DFT results

SiS2 [P42/nmc], sheet, 3 layers | r2SCAN+D3(BJ) | cleaving energy 0.31 J/m^2
Hg2IP [R3m], 2D form, number of layers: 1 | vdW-DF-cx | cleaving energy 0.36 J/m^2
Ga3In3Se5Te [Cm], 2D form, 2-layer stack | r2SCAN+D3(BJ) | cleaving energy 0.27 J/m^2
AsO4P [Pnma], 2D form, 2-layer stack | MACE-MPA-0+D3(BJ) (machine-learned potential) | cleaving energy 0.83 J/m^2
GeP [C2/m], 2D form, 3-layer stack | SevenNet-l3i5+D3(BJ) (machine-learned potential) | cleaving energy 0.55 J/m^2
3R-TaS2 [R3m], sheet, 2 layers | PBE+D3(BJ) | cleaving energy 0.57 J/m^2
tolbachite (Cl2Cu), 2D form, 4-layer stack | SevenNet-0+D3(BJ) (machine-learned potential) | cleaving energy 0.21 J/m^2
SSeZr [P3m1], 2D form, number of layers: 1 | MACE-MPA-0+D3(BJ) (machine-learned potential) | cleaving energy 0.44 J/m^2
AsSbSeTe2 [R3m], 2D form, 3-layer stack | PBE+D3(BJ) | cleaving energy 0.47 J/m^2
2H-CdI2, 2D form, number of layers: 1 | PBE+D3(BJ) | cleaving energy 0.22 J/m^2
graphite (C) [P63/mmc], 2D form, 4-layer stack | LDA | cleaving energy 0.15 J/m^2
romarchite (OSn), 2D form, number of layers: 1 | r2SCAN+rVV10 | cleaving energy 0.50 J/m^2